First-principles data

According to DFT-PBEsol, LaFeAl2O6 (I-42m) (remark: not the ground state) has a total magnetic moment of 5.0 μB per formula unit.

According to r2SCAN+rVV10, cesium iodate (#160) has a total magnetic moment of 0.00 μB per formula unit.

At the r2SCAN+rVV10 level, Ge₃MoTe₃O₂F₁₆ (#5) shows a total magnetic moment of 0.00 μB per formula unit.

According to DFT-r2SCAN, Heusler Ni2ZrGa (Fm-3m) has a total magnetic moment of 0.00 μB per formula unit.

According to r2SCAN+rVV10, Mg₃Ga₄S₉ (#164) has a total magnetic moment of 0.00 μB per formula unit.

At the r2SCAN0 level, Ga7Rh8RuF48 (R-3) (remark: the magnetic order is undecided) shows a total magnetic moment of 1.00 μB per formula unit.

According to r2SCAN+rVV10, SbIO6 (R3) has a total magnetic moment of 0.00 μB per formula unit.

According to r2SCAN+rVV10, EuYbHg₂Bi₄ (#107) has a total magnetic moment of 0.00 μB per formula unit.

At the AM05 level, ZrIr (#221) shows a total magnetic moment of 0.00 μB per formula unit.

At the DFT-PBE level, Ba₂PrBiO₆ (#14) (remark: 4f moments left out) shows a total magnetic moment of 0.00 μB per formula unit.

According to DFT-r2SCAN, MnNi₂Cu (#123) has a total magnetic moment of 4.77 μB per formula unit.

According to DFT-r2SCAN, Fe₃Co₅NiGe₃ (#156) has a total magnetic moment of 17.61 μB per formula unit.

At the DFT-r2SCAN level, Ba₈In₃Ga₂ (#65) shows a total magnetic moment of 2.24 μB per formula unit.

According to DFT-r2SCAN, Sr4Sn11TcO16 (Pm) (remark: the magnetic order is undecided) has a total magnetic moment of 3.00 μB per formula unit.

According to DFT-r2SCAN, Na₃Mn₂O₄ (#70) (remark: another spin order may be lower) has a total magnetic moment of 9.0 μB per formula unit.

At the DFT-r2SCAN level, Sr₇Mn₆O₁₉ (#12) shows a total magnetic moment of 0.00 μB per formula unit.